Task: estimate the DFT-PBEsol result for RbBrF2 [#166] (at the lattice parameters of CsBrF2).
Answer: elastic modulus C33 12.59 GPa, elastic modulus C44 0.92 GPa and νH 0.332

Q: What does r2SCAN+rVV10 give for NaLiOsBr6 [#163]?
A: The E above hull is 32 meV/atom, the cohesive energy Ec is 3.12 eV atom⁻¹, the ρ is 4.87 g/cm³ and the DFT+SOC formation energy is -0.883 eV atom⁻¹.

Q: What does r2SCAN+U give for La3FeO6 [#36] (at 300 kelvin)?
A: The median free path of the heat carriers is 46 nm, the median phonon group velocity (heat-carrying modes) is 2.6 km/s and the τ_median of heat-conducting phonons is 12 ps.

Q: What does DFT-r2SCAN give for TiTa4Nb [P-3m1]?
A: The ωp is 5.74 eV, the root-mean-square Fermi velocity is 4.10 ×10⁵ m/s, the ρλ is 6.77 ×10⁻¹⁶ Ω m², the minimum plasma frequency is 5.62 eV, the largest principal value of ωp is 5.97 eV and the resistivity–mean free path product along the best axis is 6.51 ×10⁻¹⁶ Ω m².

Task: estimate the DFT-r2SCAN result for Sr2Cu3AgGe4 [#115].
Answer: wavelength of the reflectance dip 440 nm and reflectance at the dip 24 %

Task: estimate the DFT-HSE06 result for Pb3O2(SO3) [#36].
Answer: calculated minimum direct energy gap 3.69 eV, calculated fundamental gap including spin–orbit effects 3.46 eV and calculated Eg^dir (with SOC) 3.46 eV

Q: What does DFT-PBEsol give for SrPd2Ga [R-3m]?
A: The near-Fermi-level density of states (DOS, window half-width ≈ 0.4 eV) is 0.397 states/eV per atom.

Task: estimate the DFT-r2SCAN result for Mg14HfZn [#187].
Answer: real part of the dielectric constant at a wavelength of 633 nm -24 and imaginary relative permittivity (2nk) at 633 nm 18

Q: What does DFT-r2SCAN give for SrAg2P2 [#139]?
A: The strontium electric field gradient (Vzz) is 0.17 ×10²¹ V/m², the Sr-site field-gradient asymmetry parameter is 0.00, the abs(CQ) for Sr is 1.22 MHz, the highest pure quadrupole resonance frequency of strontium is 0.204 MHz, the silver electric field gradient (Vzz) is -1.69 ×10²¹ V/m² and the Ag-site field-gradient asymmetry parameter is 0.00.

Task: estimate the r2SCAN+rVV10 result for CsYSeS [#186].
Answer: centre of gravity of the occupied S 3p states with respect to the top of the valence band -1.69 eV

Q: What does DFT-PBEsol give for Cd2Zn2S3Se [#35] (ε_[010] = +3.6%, uniaxial)?
A: The lowest zone-center optical phonon frequency (negative if imaginary) is 52.30 1/cm.

Task: estimate the DFT-HSE06 result for K2ReO4 [C2/m].
Answer: calculated minimum direct energy gap 2.30 eV